Calculated properties

crystal  symmetry  functional  result
magnesium selenide (MgSe)  P4/nmm  r2SCAN+rVV10  cell volume V 95.08 Å³; number of atoms in the cell 4; volume per atom 23.77 Å³
SiSn  P-3m1  MACE-MPA-0 (machine-learned potential)  cell volume V 109.1 Å³; number of formula units Z 2
Sr2In2Bi2P  C2/m  r2SCAN+rVV10  cell volume V 427.7 Å³; number of formula units Z 2
CaLu2S4  Fd-3m  PET-OMAD-S+D3(BJ) (machine-learned potential)  cell volume V 1361 Å³; number of atoms in the cell 56
B1 lead telluride  -  r2SCAN+rVV10  cell volume V (8 atoms) 273.4 Å³
Zn4Ge3Se10  I-42d  r2SCAN+rVV10  cell volume V 1655 Å³; number of formula units Z 4
cubic perovskite cesium strontium fluoride  -  PBE  cell volume V (Z = 1) 114.5 Å³
TaY6O12  R-3  r2SCAN+rVV10  cell volume V (hexagonal axes) 764.9 Å³; number of atoms in the cell 57
HfNi4Si2  P42/mnm  r2SCAN  cell volume V 172.6 Å³; number of formula units Z 2
silver hexafluoroarsenate (AgAsF6)  R-3  r2SCAN  cell volume V (hexagonal axes) 336.0 Å³; number of atoms in the cell 24
PbGe4SeSTe3  Cm  PET-OMAD-S (machine-learned potential)  cell volume V 1012 Å³; number of atoms in the cell 40; volume per atom 25.30 Å³
Ti8Hf8C7N8  R-3m  PBEsol  cell volume V (hexagonal axes, 93 atoms) 1032 Å³
Sb2O3  Fd-3m  r2SCAN  cell volume V (Z = 16) 1442 Å³
HfSrBaS4  P2_1/m  MACE-MPA-0+D3(BJ) (machine-learned potential)  cell volume V (Z = 2) 397.6 Å³; volume per atom 28.40 Å³
Ga2Ru2Y2C  C2/m  r2SCAN  cell volume V 248.1 Å³; number of formula units Z 2
IrBaO2  Cmcm  MACE-MPA-0 (machine-learned potential)  cell volume V 279.0 Å³; number of formula units Z 4; volume per atom 17.44 Å³
TiIn2Cl6  P-3m1  rev-vdW-DF2  cell volume V (9 atoms) 231.3 Å³
V2HfC2  Imm2  r2SCAN  cell volume V (Z = 2) 118.0 Å³
KBi2FeO6  R3  HSE06  cell volume V (hexagonal axes, Z = 3) 403.8 Å³
Li7Na  Im-3m  HSE06  cell volume V (16 atoms) 363.0 Å³; volume per atom 22.69 Å³
Ta8Ge  I4/mmm  HISS  cell volume V 318.9 Å³; number of atoms in the cell 18
Pb5SrTe6  C2/m  optPBE-vdW  cell volume V 874.1 Å³; number of atoms in the cell 24; volume per atom 36.42 Å³
Zn2YGe  P4/mmm  SCAN+rVV10  cell volume V 72.55 Å³; number of atoms in the cell 4
Zn2CuZr3  P4/mmm  MACE-MPA-0 (machine-learned potential)  cell volume V 109.0 Å³; number of formula units Z 1
Al5Zr3  Cmcm  r2SCAN  cell volume V (32 atoms) 585.6 Å³
Pb2SiGe3  P3m1  MS0  cell volume V (6 atoms) 167.5 Å³
W2ZrN3  Immm  WC  cell volume V (12 atoms) 128.5 Å³
SnPtTi6  Pm-3  PBEsol  cell volume V 130.4 Å³; number of atoms in the cell 8
tungsten disilicide (WSi2)  Cmcm  PET-OMat-S (machine-learned potential)  cell volume V 166.9 Å³; number of formula units Z 4
PbPdBr6  R-3m  BEEF-vdW  cell volume V (hexagonal axes) 880.0 Å³; number of formula units Z 3; volume per atom 36.67 Å³
SnSi4  I-4m2  GFN1-xTB (tight binding)  cell volume V 473.8 Å³; number of atoms in the cell 20
V2Zr2Sr2O11  R32  r2SCAN  cell volume V (hexagonal axes, 51 atoms) 803.2 Å³